First-principles data

[PET-OMat-S (machine-learned potential)] hexagonal YGe₂ (P6/mmm): unit cell volume (3 atoms) = 65.70 Å³
[PET-OMat-S (machine-learned potential)] monoclinic SiGe₂P₄ (P2₁/m): unit cell volume (Z = 2) = 326.5 Å³
[DFT-r2SCAN] tetragonal TaMn₂Fe₆ (I4₁/amd): unit cell volume (Z = 4) = 461.5 Å³, volume per atom = 12.82 Å³
[DFT-r2SCAN] tetragonal Ga₃As₂Sb (I4̄m2): unit-cell volume = 296.8 Å³, number of atoms in the cell = 12
[GFN1-xTB (tight binding)] tetragonal zirconium diselenide (P4₂/nmc): volume of the unit cell (Z = 2) = 143.1 Å³
[SevenNet-0 (machine-learned potential)] hexagonal Sc₆CoSe₂ (P6̄2m): unit cell volume = 176.0 Å³, number of atoms in the cell = 9, volume per atom = 19.56 Å³
[MACE-MPA-0 (machine-learned potential)] orthorhombic TiWMo₂Si₂Ge₆ (Imm2): unit-cell volume (24 atoms) = 360.8 Å³
[DFT-PBEsol] rhombohedral Zr₂Ir₃Ga₂ (R3̄m): cell volume V (hexagonal axes) = 361.5 Å³, number of formula units Z = 3, volume per atom = 17.22 Å³
[r2SCAN+SOC] monoclinic LaAg₃Ga (Cm) (remark: doubtful: it relaxed to a cell whose proportions differ from the given one's by over 8%): volume of the conventional unit cell (Z = 2) = 215.5 Å³
[DFT-r2SCAN] SC16 gallium arsenide: unit-cell volume (16 atoms) = 337.3 Å³, volume per atom = 21.08 Å³
[DFT-r2SCAN] tetragonal LiBaTeF (P4/nmm): cell volume (Z = 2) = 198.5 Å³
[DFT-HSE06] tetragonal MgAgP (P4/nmm): unit cell volume = 106.2 Å³, number of formula units Z = 2
[DFT-r2SCAN] tetragonal Ca₃Ga₄Ge (I4/mcm): volume of the conventional unit cell (32 atoms) = 739.2 Å³, volume per atom = 23.10 Å³
[r2SCANh] orthorhombic cobalt trifluoride (Ibam): unit cell volume (16 atoms) = 210.4 Å³
[DFT-r2SCAN] V2Mo3 (R-3m): conventional cell volume (hexagonal axes, Z = 3) = 219.0 Å³
[DFT-r2SCAN] orthorhombic CaZnPH (Cmc2₁): volume of the conventional unit cell (Z = 4) = 266.3 Å³, volume per atom = 16.64 Å³
[LAK] orthorhombic TiGeO₄ (Cmmm): cell volume (Z = 2) = 121.0 Å³
[MACE-MPA-0 (machine-learned potential)] HZO (Pc): unit cell volume (12 atoms) = 138.5 Å³
[DFT-r2SCAN] tetragonal Sc₈MnFeAl₆ (I4/mmm): unit cell volume = 606.5 Å³, number of atoms in the cell = 32
[DFT-HSE06] cubic cesium beryllium phosphate (F4̄3m): cell volume V = 398.4 Å³, number of atoms in the cell = 28
[DFT-r2SCAN] orthorhombic HgZn₃Te₄ (Pmn2₁): unit cell volume = 481.4 Å³, number of formula units Z = 2
[r2SCAN+rVV10] rhombohedral Mo₃S₅Se (R3): cell volume (hexagonal axes, 27 atoms) = 514.4 Å³, volume per atom = 19.05 Å³
[DFT-PBE] orthorhombic CsZn₂F₅ (Fdd2): cell volume (Z = 8) = 1181 Å³
[DFT-r2SCAN] Mo6SnSi (P4/mmm): volume of the unit cell = 125.4 Å³, number of formula units Z = 1